First-principles data

V₆CrSn (space group Pm3̄) by r2SCAN => electronic DOS at the Fermi energy 0.47 per eV per atom
BaCo₁₂B₆ (space group R3̄m) by r2SCAN => electronic DOS at the Fermi energy 0.45 per eV per atom
LaPdGe (space group P-6m2) by r2SCAN => electronic DOS at the Fermi energy 0.38 per eV per atom
Y₂RuGe (space group Amm2) by r2SCAN => electronic DOS at the Fermi energy 0.46 per eV per atom
Sr₂Mg₅Al₅ (space group Pmmm) by r2SCAN => electronic DOS at the Fermi energy 0.39 per eV per atom
Gd₂B₅ (space group P2₁/c) by r2SCAN => electronic DOS at the Fermi energy 0.16 per eV per atom
LaPtCuSn₂ (space group P4/nmm) by r2SCAN => electronic DOS at the Fermi energy 0.39 per eV per atom
CaMgAu₂Ga₂ (space group P3̄m1) by r2SCAN => electronic DOS at the Fermi energy 0.34 per eV per atom
LaYCu₄Sn₄ (space group P4mm) by r2SCAN => electronic DOS at the Fermi energy 0.32 per eV per atom
YPd₅Au₂ (space group I4/mmm) by r2SCAN => electronic DOS at the Fermi energy 0.35 per eV per atom
ScPd₈Al₂ (space group Immm) by r2SCAN => electronic DOS at the Fermi energy 0.31 per eV per atom
Ba₄SrBi₃O₁₂ (space group C2/m) by r2SCAN => electronic DOS at the Fermi energy 0.058 per eV per atom